{"compound": "MgZr4Rh5", "space_group": "P4/mmm", "method": "SevenNet-0 (machine-learned potential)", "remark": "doubtful: it relaxed to a cell whose proportions differ from the given one's by over 8%", "cell volume [Å³]": 178.8, "number of formula units Z": 1, "volume per atom [Å³]": 17.88}
{"compound": "hexagonal Co2NbP3", "space_group": "No. 187", "method": "r²SCAN+rVV10", "cell volume [Å³]": 78.12, "number of formula units Z": 1, "volume per atom [Å³]": 13.02}